Simulation summary

PBEsol+DMFT gives PtCo2W in I-4m2 an electronic specific heat coefficient of 20.736 mJ/(mol K²). r2SCAN, harmonic gives AgIn5Hf2(BO3)8 in R-3 a r2SCAN ratio of the top to the bottom of the first phonon gap (1 if gapless) of 1.06, a phonon zero-point energy computed with the r2SCAN functional of 96.2 meV atom⁻¹ and a vibrational contribution to the entropy at 298 K using the r²SCAN functional of 652 J/(mol K). PBEsol+DMFT predicts that the (110) Co2La4Mg3 surface in P2/m (6.6 Å film) has an electronic specific heat coefficient of 22.311 mJ/(mol K²). r2SCAN gives InTi2B2 in Cmmm an E_hull of 102 meV atom⁻¹, a crystal binding energy relative to isolated atoms of 5.53 eV per atom, an electronic density of states at the Fermi level N(EF) of 0.39 per eV per atom, an unrenormalized Sommerfeld coefficient γ0 of 4.60 mJ/(mol K²) and a calculated density of 6.10 g/cm^3.